| compound | space group | case | functional | remark | result |
|---|---|---|---|---|---|
| Fe6Hf5Sc | Immm, No. 71 | 57Fe Mössbauer effect | DFT (r2SCAN) | - | mean isomer shift against α-iron -0.15 mm/s |
| Zr6Se3S | Amm2 | - | r²SCAN+D3(BJ) | - | formation energy -1.3 eV/atom |
| a-Hf–Al–O–N (33.7 at.% Hf, 2.9 at.% Al, 46.2 at.% O and 17.1 at.% N) | - | - | r²SCAN+rVV10 | a learned potential made the glass; this method failed its lab check; its conductivities tend to be low | Allen-Feldman thermal conductivity (100 K) 0.399 W/(m K); Allen-Feldman thermal conductivity (150 K) 0.546 W/(m K); Allen-Feldman thermal conductivity (200 K) 0.662 W/(m K); Allen-Feldman thermal conductivity (250 K) 0.749 W/(m K); Allen-Feldman thermal conductivity (400 K) 0.894 W/(m K); Allen-Feldman thermal conductivity (500 K) 0.940 W/(m K) |
| TaKN2 | I-42d, No. 122 | - | DFT (r2SCAN) | - | hole mass (in the ab plane) 0.94 m_e; hole mass (along c) 1.7 m_e |
| Ca4PI5 | C2/m, No. 12 | - | DFT (r2SCAN) | - | r2SCAN gap without the coupling 2.42 eV |
| Ca4MgIn | C2/m | - | DFT (r2SCAN) | - | states at the Fermi level per eV per atom of its element (Ca 3d) 0.61; states at the Fermi level per eV per atom of its element (In 5s) 0.033; states at the Fermi level per eV per atom of its element (In 5p) 0.56 |
| SnAg2BaF8 | P2/m, No. 10 | - | DFT (r2SCAN) | - | distance to the next valence band 0.34 eV |
| Sc2Hf3ZrC4N2 | Pmma | (001) surface, slab: large | DFT (r2SCAN) | - | adsorption energy of CO by r2SCAN -0.73 eV |
| BaPt2Ga2 | P4/nmm | - | DFT (r2SCAN) | - | width of hyperbolic range 0.00 eV; mean interband ε2 from 800 to 2500 nm 39 |
| SnFeNb | F-43m, No. 216 | - | DFT (r2SCAN) | - | elastic constant (C11) 234 GPa; elastic constant (C12) 78.7 GPa; elastic constant (C44) 71.5 GPa |
| CuSc4C2 | Cmcm, No. 63 | - | DFT (r2SCAN) | - | shear modulus 52.7 GPa; Young's modulus 136 GPa; Poisson ratio 0.29; density 3.95 g/cm³; hydrostatic bulk modulus 108 GPa; universal anisotropy index 0.32 |
| SnRhTa6 | Pm-3, No. 200 | - | DFT (r2SCAN) | - | states at the Fermi level 1.03 per eV per atom |